Simulation summary

KAgSbCl6 (C2, monoclinic) / r2SCAN / unit cell volume (Z = 2) 550.1 Å³
NbO2 (Pa-3) / MACE-MPA-0 (machine-learned potential) / unit cell volume 134.8 Å³ / number of atoms in the cell 12
TaRe2C (I4/mmm, tetragonal) / r2SCAN / volume of the conventional unit cell (8 atoms) 105.5 Å³
Y3Mg4In7Sn4N18 (P3, trigonal) / r2SCAN / unit cell volume (Z = 1) 535.7 Å³ / volume per atom 14.88 Å³
C16H11NO (P-1, triclinic) / r2SCAN+rVV10 / unit cell volume 598.6 Å³ / number of atoms in the cell 58
Sn4SSeTe2 (Pmm2, orthorhombic) / LDA / cell volume V 219.5 Å³ / number of formula units Z 1 / volume per atom 27.44 Å³
TaTi3Au2 (Amm2) / r2SCAN+D3(BJ)-ATM+SOC / unit cell volume (12 atoms) 202.1 Å³
YNiC2 (Amm2, orthorhombic) / PBEsol / volume of the conventional unit cell 94.54 Å³ / number of formula units Z 2
Sc4InN5 (Immm, orthorhombic) / LDA / cell volume V 224.5 Å³ / number of formula units Z 2
PdPt3Ge2 (Pmc2_1, orthorhombic) / HSE06 / conventional cell volume 184.4 Å³ / number of formula units Z 2
BSb (F-43m, cubic) / PBE / cell volume (Z = 4) 147.2 Å³
CaLaAsTe (R3m, rhombohedral) / PET-OMAD-S (machine-learned potential) / volume of the conventional unit cell (hexagonal axes) 361.8 Å³ / number of atoms in the cell 12 / volume per atom 30.15 Å³
Pb2OSe (P4/nmm, tetragonal) / r2SCAN+rVV10 / unit cell volume 203.0 Å³ / number of formula units Z 2
half-Heusler LuNiSb / LDA / unit cell volume (Z = 4) 227.6 Å³ / volume per atom 18.97 Å³
InCu7O4 (C2/m, monoclinic) / r2SCAN / cell volume V (24 atoms) 339.4 Å³
CsKGe2Bi2 (P3m1, trigonal) / PBEsol / unit cell volume 212.0 Å³ / number of formula units Z 1